Q: What does SevenNet-l3i5 (machine-learned potential) give for NbMoCr2N2 [P4mm] (remark: without LO-TO splitting)?
A: The highest zone-center phonon is 601 cm-1.

Q: What does GGA-PBEsol give for tetragonal FeTi2H2 [I4/mmm] (remark: without LO-TO splitting)?
A: The highest zone-center phonon is 1308 cm-1.